Computed values

SnAu$_2$MgCa in I-4m2, no. 119
functional: OFR2
energy of formation: -0.58 eV/atom

SnSr$_6$Si$_2$ in Immm, no. 71
functional: r²SCAN
energy of formation: -0.49 eV/atom